Computed values

crystal, space group, system, theory, surface EA [eV]
MgHg2Cd2Te5 (001), "I-4m2, #119", "outermost layer half a plane of Hg, subsurface Te and Hg, from the bulk band edges", HSE06, 4.28
Ba8Al10O5(BO3)12, P-1, "(001) surface, ending in 2 Ba over O6B, from the bulk band edges", HSE06, -0.70
Cd2ZnTe3, Cc, "(010) surface, ending in CdZnTe2 over Te, from the bulk band edges", r2SCAN+rVV10, 4.13
C6H6CdN10O2S (102), "P-1, #2", "outermost layer N, subsurface C2H2N, from the bulk band edges", r2SCAN+rVV10, 3.13
BaMoO4, C2/m, "(001) surface, ending in O (out of BaO3) over O, from the bulk band edges", HSE06, 3.22
Sc3WO7 (110), "C2221, #20", "outermost layer half a plane of O, subsurface 2 O, O, Sc2W2, O, 2 O, 2 O and 2 O, from the bulk band edges", HSE06, 4.21
SrNi2F6 (11-20), "P-31m, #162", 10.4 Å thick film, WC, 4.71
Ba3Ga2N4 (111), "Pnna, #52", "outermost layer Ba, subsurface Ga and N, from the bulk band edges", HSE06, -0.15